| Formula | Symmetry | Theory | ΔHf [eV per atom] |
|---|---|---|---|
| Ru3MoP2 | Pmc21 | r2SCAN | -0.55 |